Computed values

Q: What does r²SCAN give for Hf₅NbN₆ (P2/m)?
A: The cell volume V (12 atoms) is 137.2 Å³.

Q: What does PBEsol give for IrRh₃ (P4/mmm)?
A: The volume of the unit cell is 54.56 Å³, the number of atoms in the cell is 4 and the volume per atom is 13.64 Å³.